Calculated properties

NaLuTe2 in R-3m was studied in DFT-r2SCAN, where its unit cell volume (hexagonal axes) equals 367.7 Å³, its number of formula units Z equals 3 and its volume per atom equals 30.64 Å³.